Simulation summary

Task: estimate the HSE06 hybrid DFT result for GaKSiS₄ [C2].
Answer: energy relative to the I-4 ordering with 100% unlike pairs 29.02 meV atom⁻¹